DFT-r2SCAN run on La2Zr3Sn4 (P21/c) finished: ⟨V_Bader⟩(La) = 24.2 Å^3, ⟨V_Bader⟩(Zr) = 18.8 Å^3, ⟨V_Bader⟩(Sn) = 33.4 Å^3
DFT-r2SCAN run on ScMgPd4Ga2 (P4/mmm) finished: ⟨V_Bader⟩(Sc) = 9.8 Å^3, ⟨V_Bader⟩(Mg) = 5.3 Å^3, ⟨V_Bader⟩(Pd) = 19.9 Å^3, ⟨V_Bader⟩(Ga) = 14.2 Å^3
DFT-r2SCAN run on PdAg2Ga8 (C2/m) finished: ⟨V_Bader⟩(Pd) = 19.9 Å^3, ⟨V_Bader⟩(Ag) = 19.5 Å^3, ⟨V_Bader⟩(Ga) = 17.1 Å^3
DFT-r2SCAN run on Co2RuGa4 (I4/mmm) finished: ⟨V_Bader⟩(Co) = 12.9 Å^3, ⟨V_Bader⟩(Ru) = 17.0 Å^3, ⟨V_Bader⟩(Ga) = 13.3 Å^3